Compound & Symmetry & Case & Method & Remark & Result \\
\hline
Er$_{3}$CuSnS$_{7}$ & P6$_{3}$ & tin-site vanadium & DD-RSH-CAM & 4f levels left out & (+/0) charge transition level below the CBM 2.83 eV; (0/-) charge transition level below the CBM 1.96 eV; (-/3-) charge transition level above the VBM 2.57 eV \\
Sr2NdTaO6 & P21/c & Nd vacancy & HSE06 & 4f levels left out & (3+/2+) charge transition level below the CBM 4.12 eV \\
ordered GeSe$_{0.875}$S$_{0.125}$ & P$\bar{1}$ & germanium-site gadolinium, site 2i at 0.33 0.73 0.63 & r2SCAN+rVV10 with HSE06 band edges & further charges may be stable; 4f levels left out & (+/0) charge transition level below the CBM 0.01 eV \\
rutile TiO2 & P42/mnm & Mg on Ti's site & r2SCAN with HSE06 band edges & further charges may be stable & (0/2-) charge transition level below the CBM 3.20 eV \\
Ba$_{2}$GeO$_{4}$ & P2$_{1}$/c & germanium-site iron & r2SCAN with HSE06 band edges & further charges may be stable & (2+/+) charge transition level below the CBM 4.63 eV; (+/0) charge transition level above the VBM 1.98 eV; (+/0) charge transition level below the CBM 3.85 eV; (0/-) charge transition level above the VBM 2.81 eV; (0/-) charge transition level below the CBM 3.01 eV \\
3R-YCuO$_{2}$ & - & copper on the yttrium site & r2SCAN with HSE06 band edges & further charges may be stable & (0/-) charge transition level below the CBM 2.45 eV; (-/2-) charge transition level above the VBM 1.71 eV; (-/2-) charge transition level below the CBM 2.20 eV; (2-/4-) charge transition level above the VBM 3.54 eV; (2-/4-) charge transition level below the CBM 0.38 eV \\
Sr$_{2}$InTaO$_{6}$ & C2/m & indium-site magnesium & r2SCAN with HSE06 band edges & further charges may be stable & (2+/0) charge transition level below the CBM 4.87 eV; (0/-) charge transition level above the VBM 0.97 eV; (0/-) charge transition level below the CBM 4.76 eV \\
La$_{5}$O$_{2}$NS$_{4}$ & C2/m & sulfur-site fluorine, site 4i at 0.34 0 0.76 & r2SCAN with HSE06 band edges & further charges may be stable & (+/0) charge transition level below the CBM 0.04 eV \\
ordered Sc$_{0.25}$Al$_{0.75}$N & Cm & native nitrogen interstitial & r2SCAN with HSE06 band edges & - & (3+/2+) charge transition level below the CBM 4.70 eV; (0/-) charge transition level above the VBM 2.65 eV; (0/-) charge transition level below the CBM 2.38 eV; (-/3-) charge transition level above the VBM 4.38 eV; (-/3-) charge transition level below the CBM 0.64 eV \\
Sm2O2(CN2) & P-3m1 & interstitial N & r2SCAN with HSE06 band edges & further charges may be stable; 4f levels left out & (3+/2+) charge transition level below the CBM 4.74 eV; (2+/+) charge transition level above the VBM 1.07 eV; (2+/+) charge transition level below the CBM 3.98 eV; (+/0) charge transition level above the VBM 1.20 eV; (+/0) charge transition level below the CBM 3.85 eV \\
BiSnSbO6 & P-31c & Al on Sn's site & r2SCAN with HSE06 band edges & further charges may be stable & (0/-) charge transition level below the CBM 3.23 eV \\
Mg$_{2}$HfO$_{4}$ & C2/m & native hafnium interstitial & r2SCAN with HSE06 band edges & further charges may be stable & (4+/3+) charge transition level below the CBM 1.73 eV; (3+/2+) charge transition level above the VBM 4.61 eV; (3+/2+) charge transition level below the CBM 0.88 eV \\
rutile SnO$_{2}$ & P4$_{2}$/mnm & tin-site tantalum & DD-RSH-CAM & further charges may be stable & (+/0) charge transition level below the CBM 0.03 eV \\
Rb2Cd(SeO3)2 & R-3m & Cd vacancy & r2SCAN with HSE06 band edges & further charges may be stable & (3+/2+) charge transition level below the CBM 5.43 eV; (-/2-) charge transition level above the VBM 2.03 eV; (-/2-) charge transition level below the CBM 3.42 eV \\
SrTiO$_{3}$ & P4mm & titanium-site aluminum & r2SCAN with HSE06 band edges & By its imaginary polar vibration the perfect crystal would distort at 0 K, and these numbers are for the undistorted form & (+/-) charge transition level below the CBM 2.95 eV \\
ZnInGaO4 & R3m & Al on Zn's site & r2SCAN with HSE06 band edges & further charges may be stable & (+/0) charge transition level below the CBM 0.03 eV \\